Computed values

## trigonal BaLaZn₂Si₂ (#164)
AM05 results
density of electronic states g(E) within roughly 0.2 eV on either side of the Fermi level: 0.620 states/eV per atom

## FeCo5Pd (R3m), -2.4% uniaxial strain along [11-20]
PBEsol results
density of electronic states g(E) within roughly 0.2 eV on either side of the Fermi level: 1.078 states/eV per atom
spin polarization near E_F: -63.75 %
largest local spin magnetic moment μ_spin: 2.438 Bohr magnetons
total energy per atom referenced to zero strain: 5.908 meV per atom
uniaxial tensile stress (negative in compression): -7.240 GPa